Simulation summary

CaAu2Ga6 (#123) by r²SCAN → calcium electric field gradient (Vzz) 2.40 ×10²¹ V/m², asymmetry parameter of the electric field gradient at Ca 0.00, absolute value of eQV_zz/h at the calcium nucleus 2.36 MHz, maximum calcium nuclear quadrupole resonance (NQR) frequency 0.506 MHz
C13H13BrCuN2O2 (#2) by HSE06 → theoretical energy band gap 2.35 eV
YNiAlGa (#36) by WC (remark: doubtful: it includes the strain energy of another functional's geometry) → formation energy -0.68 eV/atom
HfTi2Al (#63) by r²SCAN → DOS at EF with SOC 0.34 per eV per atom, atomization energy per atom with SOC 5.00 eV/atom
SrAg2SiSe4 (#23) by r2SCAN + spin-orbit coupling (remark: The undoped crystal's own electrons and holes change the coefficient by 10 μV/K or more up to 10¹⁸ per cm³ at 900 K, and the second set's often at heavier doping and lower temperature too. Those values hang on the gap, and on giving electrons and holes the same relaxation time. r2SCAN usually makes a gap too narrow. HSE06 gives these bands a gap of 0.97 eV) → Seebeck coefficient along a at zero doping and T = 300 K -256 μV K⁻¹, Seebeck coefficient along a at zero doping and T = 600 K -143 μV K⁻¹, Seebeck coefficient along a at zero doping and T = 900 K -101 μV K⁻¹, thermopower S (undoped, b direction, 300 K) -103 μV K⁻¹, thermopower S (undoped, b direction, 600 K) -37 μV K⁻¹, thermopower S (undoped, b direction, 900 K) -8 μV K⁻¹
MgZr3Pd12 (P4/mmm) by r²SCAN → average Bader charge of Mg 1.60 e, average Bader charge of Zr 1.81 e, average Bader charge of Pd -0.59 e
rutile SnO2, complex of the Sn vacancy and the O vacancy by PBE0 (remark: the host may rearrange around v_O–v_Sn(+1); v_O–v_Sn can rearrange into a lower defect; the host may rearrange around v_Sn(-1); v_Sn can rearrange into a lower defect) → complex binding energy for (V_{O}-V_{Sn})^{+} from V_{O}^{2+} + V_{Sn}^{-} (positive = bound) 3.05 eV
InGaN2 (#122) by r²SCAN → bulk elastic modulus 166 GPa
NbRu5Si4 (#123) by r²SCAN → bare intraband plasma frequency ħω_p 5.62 eV, smallest principal Drude plasma energy ħω_p 4.11 eV, αs (opaque sample) 46 %, light transmittance τv of a 10 nm layer 27 %, average interband ε₂ between 800 and 2500 nm 14
YBiO2S (P21/m) by r²SCAN → 4d-projected electron count per Y site in the occupied bands 1.4, centroid of the occupied Y 4d PDOS (E_VBM = 0) -3.38 eV, 6s-projected electron count per Bi site in the occupied bands 1.8, centroid of the occupied Bi 6s PDOS (E_VBM = 0) -9.05 eV, 6p-projected electron count per Bi site in the occupied bands 1.5, centroid of the occupied Bi 6p PDOS (E_VBM = 0) -4.20 eV
AuAlTe2 (I-42m) by r2SCAN+rVV10 shifted to the HSE06 gap → theoretical offset of the absorption onset above the band gap 0.57 eV, optical absorption edge at 10 μm⁻¹ (direct transitions only) 2.69 eV, 589 nm absorption coefficient due to k-conserving transitions 0.060 per μm, maximum theoretical PV efficiency for a 0.5-micrometer-thick absorber (direct absorption only) 11.3 %
PrMoO4Br (P-1) by r²SCAN → effective mass of electrons 1.40 m_0